Computed values

When WSb2 (I4/mcm) is calculated with GGA-PBEsol, the cell volume (Z = 4) is 246.8 Å³. We ran revTPSS on BaMn$_2$P$_2$ (I4/mmm, no. 139) and found that its unit-cell volume is 196.8 Å³, its number of atoms in the cell is 10 and its volume per atom is 19.68 Å³. When CsH$_4$Pd (Cmcm, no. 63) is calculated with r2SCAN+rVV10, the volume of the unit cell is 388.8 Å³, the number of formula units Z is 4 and the volume per atom is 16.20 Å³. We ran r2SCAN+rVV10 on ilmenite-type lithium tantalate and found that its unit cell volume (hexagonal axes, 30 atoms) is 330.0 Å³ and its volume per atom is 11.00 Å³.